## BaGe2F6 (C2/c), p-type carriers
r2SCAN+SOC results
(S²σ/τ)_max at room temperature: 6.7 ×10¹⁰ W/(m K² s)
(S²σ/τ)_max at T = 600 K: 11 ×10¹⁰ W/(m K² s)
(S²σ/τ)_max at T = 900 K: 13 ×10¹⁰ W/(m K² s)

## PdAu3Cu3Sn5 (Cm), neutral v_Sn (site 1 of 5), 36 atoms per supercell, pure elements as reference
DFT-PBEsol results
remark: doubtful: a label or description may not fit the structure that was computed
E_f: 1.56 eV

## Zn2VN3 (Cmc21)
DFT (r2SCAN) results
modulus of the vanadium nuclear quadrupole coupling e²Qq/h: 3.54 MHz
highest-frequency V NQR line: 0.757 MHz

## NbPd2 (Immm), dilute Sn impurity
DFT (r2SCAN) results
remark: it replaces Pd
solution enthalpy at the solid solubility limit: 0.19 eV
volume change: 6.2 Å³ per solute atom

## AgAuCl4 (C2/c), holes
r2SCAN+SOC results
remark: The undoped crystal's own electrons and holes change the coefficient by 10 μV/K or more up to 10¹⁸ per cm³ at 600 K and up to 10¹⁹ at 900 K, and the second set's often at heavier doping and lower temperature too. Those values, of which some even have their sign reversed, hang on the gap, and on giving electrons and holes the same relaxation time. r2SCAN usually makes a gap too narrow. HSE06 gives these bands a gap of 1.83 eV
thermopower at 900 K for a doping level of 1e+19 cm⁻³: 242 μV/K
thermopower at 900 K for a doping level of 1e+20 cm⁻³: 389 μV/K
thermopower at 900 K for a doping level of 1e+21 cm⁻³: 203 μV/K

## Ga5Al5BiSb7As2(12-3) surface (P1)
DFT (r2SCAN) results
surface energy σ: 0.61 J m-2

## La8CoIrPd2 (P2/m)
DFT (r2SCAN) results
cobalt electric field gradient (V_zz): 4.30 ×10²¹ V/m²
Co quadrupolar asymmetry parameter η_Q: 0.35
modulus of the cobalt nuclear quadrupole coupling e²Qq/h: 43.7 MHz
highest-frequency Co NQR line: 9.24 MHz
palladium electric field gradient (V_zz): -17.2 ×10²¹ V/m²
Pd quadrupolar asymmetry parameter η_Q: 0.45

## olivine-type Tm2ZnS4, geometry: r2SCAN
LC-ωPBE results
remark: 4f levels left out
calculated band-gap energy: 8.28 eV
experiment: band gap 3.6 eV (olivine type)

## Zr4Co (I4/m)
DFT (r2SCAN) results
saturation magnetisation μ_0M_s: 0.15 T
P(E_F): 7 %

## amorphous In0.38Sn0.31Zn0.31O1.5
r2SCAN+rVV10 results
remark: a learned potential made the glass
material density: 6.560 g cm⁻³
Young's modulus: 113.472 GPa
average cation coordination: 5.393
average bond length d_avg: 2.093 Å
formation energy per atom (E_form): -1.725 eV atom⁻¹

## UMn4Al8 (I4/mmm)
DFT (r2SCAN) results
saturation magnetisation μ_0M_s: 0.46 T
P(E_F): -36 %

## SrNi2Rh3 (P6/mmm)
DFT (r2SCAN) results
remark: metallic, and in good metals electrons carry most of the heat
bulk modulus divided by modulus of rigidity: 2.12
longitudinal acoustic velocity: 5.24 km s⁻¹
shear wave velocity: 2.82 km s⁻¹
Debye sound velocity v_D: 3.15 km s⁻¹
T_Debye: 372 K
glass limit of κ_lat: 0.95 W m⁻¹ K⁻¹

## MoO2F2 (Pmc21)
r2SCAN+rVV10 results
∂E_g/∂p: -87.6 meV/GPa
calculated band-gap deformation potential dE_g/d ln V: 1.02 eV
calculated derivative of the smallest direct gap with respect to ln V: 1.14 eV
incompressibility K: 11.6 GPa

## TiNb3S8 (P-3m1)
rev-vdW-DF2 results
ΔE_f: -1.26 eV atom⁻¹

## Ba3In2O5Se (P4/mmm)
r2SCAN+SOC results
remark: The undoped crystal's own electrons and holes change the coefficient by 10 μV/K or more up to 10¹⁹ per cm³ at 900 K, and the second set's often at heavier doping and lower temperature too. Those values hang on the gap, and on giving electrons and holes the same relaxation time. r2SCAN usually makes a gap too narrow. HSE06 gives these bands a gap of 1.31 eV
undoped a-axis Seebeck coefficient at 600 K: -410 μV/K
undoped a-axis Seebeck coefficient at 900 K: -292 μV/K
Seebeck coefficient S_c of the undoped material at 600 K: -746 μV/K
Seebeck coefficient S_c of the undoped material at 900 K: -525 μV/K

## Ti2MnPtC (P4/mmm)
DFT (r2SCAN) results
magnitude of the Mn spin magnetic moment with spin-orbit coupling: 2.90 μ_B

## BaZnBe2(BO3)2F2 (P-3)
DFT (r2SCAN) results
pressure coefficient of the highest-frequency mode: 4.5 cm-1/GPa
mode Grüneisen parameter γ of the highest optical phonon: 0.32
lowest Grüneisen parameter among modes from 50 cm-1 upward: -0.09
bulk modulus: 90 GPa

## Pd8AuGe2 (Immm)
DFT (r2SCAN) results
interband contribution to ε_2 at 0.5 eV: 88
interband contribution to ε_2 at 0.75 eV: 51
interband contribution to ε_2 at 1 eV: 43
interband contribution to ε_2 at 1.25 eV: 32
interband contribution to ε_2 at 1.5 eV: 29
interband contribution to ε_2 at 2 eV: 18

## NiIn3 (Cmcm)
DFT (r2SCAN) results
interband contribution to ε_2 at 3 eV: 20
interband contribution to ε_2 at 5 eV: 3.9

## InSbSe4 (P2/m)
r2SCAN+rVV10 results
onset of interband transitions: 0.42 eV
percentage of solar radiation absorbed by an opaque slab: 68 %
visible light transmittance of a 10 nm film: 59 %
spectral extent of optical hyperbolicity: 0.00 eV
average imaginary part of the interband relative permittivity (800–2500 nm): 7.2

## La2MgMnO6 (C2/m)
hybrid DFT (HSE06) results
max abs(m) in Mn atomic spheres: 2.59 μ_B

## ThPd2Si2 (I4/mmm)
DFT (r2SCAN) results
calculated band-gap energy: 0.00 eV

## Fe12O13 (P1)
r2SCAN+U results
ΔE_f: -1.47 eV atom⁻¹

## NaLi2BP2O8 (P-1), p-type carriers
r2SCAN+SOC results
thermopower at room temperature for a doping level of 1e+18 cm⁻³: 678 μV/K
thermopower at room temperature for a doping level of 1e+19 cm⁻³: 480 μV/K
thermopower at room temperature for a doping level of 1e+20 cm⁻³: 284 μV/K
thermopower at room temperature for a doping level of 1e+21 cm⁻³: 112 μV/K